Calculated properties

With HSE06, we obtain for hexagonal AuSiP (space group P63mc) a unit-cell volume (Z = 2) of 122.2 Å³.

With WC, we obtain for β-ZrSi a unit cell volume of 138.9 Å³ and a number of atoms in the cell of 8.

Calculations on orthorhombic In6Pd5Rh (space group Cmmm) with r2SCAN yield a volume of the unit cell (24 atoms) of 414.5 Å³ and a volume per atom of 17.27 Å³.

With r2SCAN, we obtain for triclinic Zr3Nd2O9 (space group P-1) a unit cell volume (28 atoms) of 366.0 Å³ and a volume per atom of 13.07 Å³.